Calculated properties

Experimentally, SmCo9Si4 (I4/mcm) has a density of 7.553 g/cm³ (Ce2Ni17Si9 type, powder, X-ray density, X-ray Rietveld refinement). DFT-r2SCAN gives SmCo9Si4 (I4/mcm) an energy above hull of 0.0 meV/atom, a states at Fermi level of 0.35 per eV per atom, an unenhanced Sommerfeld coefficient of 11.6 mJ/(mol K²), a density of 7.74 g/cm³ and a net moment without 4f moments of 10.09 μB per formula unit. DFT-r2SCAN gives hexagonal Mg4RhPtGe2 (P-6m2, #187) an energy above hull of 12 meV/atom, a cohesive energy of 3.79 eV/atom, a states at Fermi level of 0.17 per eV per atom, an unenhanced Sommerfeld coefficient of 3.12 mJ/(mol K²), a density of 6.44 g/cm³ and a formation energy with spin-orbit coupling of -0.573 eV/atom. PBEsol+DMFT predicts that ZrNbSe2Te2 (P-3m1) (on the lattice of ZrTiSe2Te2) has an electronic heat capacity coefficient γ of 12.426 mJ/(mol K²). DFT-r2SCAN predicts that monoclinic Ba(O2)3 (C2/c, #15) has an isochoric heat capacity (50 K) of 54.6 J/(mol K), an isochoric heat capacity (100 K) of 101.5 J/(mol K), an isochoric heat capacity (200 K) of 133.0 J/(mol K), an isochoric heat capacity (298 K) of 143.5 J/(mol K), an isochoric heat capacity (600 K) of 159.6 J/(mol K) and an isochoric heat capacity (1000 K) of 168.0 J/(mol K). PBEsol+DMFT gives tetragonal MgVIr4Ga2 (P4/mmm, #123) an electronic heat capacity coefficient γ of 35.536 mJ/(mol K²). ab initio molecular dynamics (r2SCAN+rVV10, at a learned potential's melting point) predicts that tetragonal La8SnSb5 (I-4, #82) has a heat of fusion by ab initio dynamics of 382 kJ/mol, a change of volume on melting of 5.0 %, a volume of the crystal at the calculated melting point, by ab initio dynamics of 35.55 Å³ per atom, a density of the melt at the calculated melting point, by ab initio dynamics of 5.84 g/cm³, a mean diffusion coefficient of the melt's atoms at the calculated melting point, by ab initio dynamics of 1.4 10⁻⁵ cm²/s and a density of states at the Fermi level of the melt at the calculated melting point, by ab initio dynamics of 0.90 per eV and atom. DFT-r2SCAN gives trigonal Ni13ZnGe8 (P3121, #152) an energy above hull of 11 meV/atom, a cohesive energy of 4.48 eV/atom, a states at Fermi level of 0.46 per eV per atom, an unenhanced Sommerfeld coefficient of 23.8 mJ/(mol K²) and a density of 8.84 g/cm³. DFT-PBEsol predicts that orthorhombic WMoRu2 (Pmmm, #47) has a lowest optical phonon at the zone centre (negative if imaginary) of 95.81 cm⁻¹, a mean linear thermal expansion coefficient at 300 K of 7.197 10⁻⁶/K, a mean Grüneisen parameter at 300 K of 2.446, a heat capacity at constant pressure at 300 K of 99.36 J/(mol K) and an entropy at 298.15 K of 139.92 J/(mol K). PBEsol+DMFT predicts that orthorhombic Ru2InPb3 (Fmmm, #69) has an electronic heat capacity coefficient γ of 15.324 mJ/(mol K²). DFT-r2SCAN gives trigonal Ti2Ru4Ga3 (P-3m1, #164) an energy above hull of 53 meV/atom, a cohesive energy of 5.38 eV/atom, a states at Fermi level of 0.24 per eV per atom, an unenhanced Sommerfeld coefficient of 5.22 mJ/(mol K²) and a density of 9.32 g/cm³. DFT-r2SCAN predicts that hexagonal Nb2CP (P63/mmc, #194) has an isochoric heat capacity (50 K) of 8.4 J/(mol K), an isochoric heat capacity (100 K) of 33.6 J/(mol K), an isochoric heat capacity (200 K) of 65.6 J/(mol K), an isochoric heat capacity (298 K) of 80.4 J/(mol K), an isochoric heat capacity (600 K) of 94.0 J/(mol K) and an isochoric heat capacity (1000 K) of 97.6 J/(mol K). DFT-r2SCAN gives AgAl7 (Fm-3m) an energy above hull of 38 meV/atom, a cohesive energy of 3.47 eV/atom, a states at Fermi level of 0.31 per eV per atom, an unenhanced Sommerfeld coefficient of 5.76 mJ/(mol K²) and a density of 3.82 g/cm³. PBEsol+DMFT predicts that TaNbS4 (P-6m2) (1 + 1 superlattice) has an electronic heat capacity coefficient γ of 13.086 mJ/(mol K²). PBEsol+DMFT predicts that a (001) film of ScVSb (about 13 Å thick (on the ordered crystal's own axes)) has an electronic heat capacity coefficient γ of 9.510 mJ/(mol K²). PBEsol+DMFT gives orthorhombic W2CuRh (Pmm2, #25) an electronic heat capacity coefficient γ of 6.892 mJ/(mol K²). DFT-r2SCAN gives rhombohedral BiInTe2 (R-3m, #166) a lowest optical phonon at the zone centre (negative if imaginary) of 38.99 cm⁻¹, a mean linear thermal expansion coefficient at 300 K of 24.61 10⁻⁶/K, a mean Grüneisen parameter at 300 K of 1.959, a heat capacity at constant pressure at 300 K of 103.00 J/(mol K) and an entropy at 298.15 K of 213.64 J/(mol K).